DFT results

trigonal SSe$_{5}$Sn$_{3}$ in P3m1, trigonal by rVV10 => unit-cell volume (9 atoms) 238.0 Å³, volume per atom 26.44 Å³